Simulation summary

Sc2GeTe (R-3m); r²SCAN; bulk modulus B 72 GPa
NaC3O3N3H3Cl (P63/mmc); r²SCAN; bulk modulus B 33 GPa